Simulation summary

Compound; Symmetry; Case; Theory; Remark; Thermopower at 900 K for a doping level of 1e+18 cm⁻³ [μV K⁻¹]; Thermopower at 900 K for a doping level of 1e+19 cm⁻³ [μV K⁻¹]; Thermopower at 900 K for a doping level of 1e+20 cm⁻³ [μV K⁻¹]; Thermopower at 900 K for a doping level of 1e+21 cm⁻³ [μV K⁻¹]
MgP₂Sr₂; Cmc2₁, #36; hole carriers; HSE06 + spin-orbit coupling; -; 708; 510; 317; 143
Ag₂O₁₂SrV₄; P4/nbm, #125; CB electrons; HSE06 + spin-orbit coupling; The electrons are so heavy that they may hop rather than move in bands, which the calculation assumes; -825; -627; -428; -229
defect chalcopyrite Al₂Se₄Zn; -; hole carriers; r2SCAN + spin-orbit coupling; -; 780; 582; 385; 197
MgNaO₆WY; P2₁, #4; CB electrons; HSE06 + spin-orbit coupling; The electrons are so heavy that they may hop rather than move in bands, which the calculation assumes; -826; -628; -430; -233
Ag₆F₈Sr; R-3, #148; hole carriers; r2SCAN + spin-orbit coupling; "The undoped crystal's own electrons and holes change the coefficient by 10 μV/K or more up to 10¹⁸ per cm³ at 600 K and up to 10¹⁹ at 900 K, and the second set's often at heavier doping and lower temperature too. Those values, of which some even have their sign reversed, hang on the gap, and on giving electrons and holes the same relaxation time. r2SCAN usually makes a gap too narrow. HSE06 gives these bands a gap of 2.39 eV; The holes are so heavy that they may hop rather than move in bands, which the calculation assumes"; -629; 374; 542; 349
Al₆C₃N₂; R-3m, #166; hole carriers; r2SCAN + spin-orbit coupling; The undoped crystal's own electrons and holes change the coefficient by 10 μV/K or more up to 10²⁰ per cm³ at 300 K, up to 10²¹ at 600 K and up to 10²¹ at 900 K, and the second set's often at heavier doping and lower temperature too. Those values, of which some even have their sign reversed, hang on the gap, and on giving electrons and holes the same relaxation time. r2SCAN can close a real gap. HSE06 gives these bands a gap of 0.40 eV; -74; -73; -60; 73
Ba₂BiO₄; P1, #1; CB electrons; HSE06 + spin-orbit coupling; -; -185; -366; -252; -71
Al₂As₂Ga₂O₉; Pbam, #55; CB electrons; HSE06 + spin-orbit coupling; -; -612; -414; -223; -75